At the HSE06 with spin–orbit coupling level, electron transport in glaserite-type K3LuV2O8 shows a highest power factor over relaxation time (300 K) of 9.3 ×10¹⁰ W/(m K² s), a highest power factor over relaxation time (600 K) of 22 ×10¹⁰ W/(m K² s) and a highest power factor over relaxation time (900 K) of 28 ×10¹⁰ W/(m K² s). According to DFT (r2SCAN), In2O(AsO4) (P-1, no. 2) has a shear modulus of 46.3 GPa, a Young's modulus of 119 GPa, a Poisson ratio of 0.28, a density of 6.01 g/cm³, a hydrostatic bulk modulus of 87.7 GPa and a universal anisotropy index of 0.61.